First-principles data

When Tl3YU2Se6 in C2/m is calculated with r2SCAN+rVV10 shifted to the HSE06 gap, the refractive index at 589 nm (at 16° from b) is 2.45, the refractive index at 589 nm (at 18° from a) is 2.85 and the refractive index at 589 nm (nearly perpendicular to the ab plane) is 3.10. When C22H12S in P21 is calculated with r2SCAN+rVV10 shifted to the HSE06 gap, the refractive index at 589 nm (along b) is 1.86, the refractive index at 589 nm (at 28° from a) is 2.37 and the refractive index at 589 nm (at 29° from c) is 3.35. When CuPO3F·2H2O in P21/c, monoclinic is calculated with r2SCAN+rVV10 shifted to the HSE06 gap, the refractive index at 589 nm (nearly perpendicular to the bc plane) is 1.51, the refractive index at 589 nm (at 7° from c) is 1.58 and the refractive index at 589 nm (along b) is 1.59.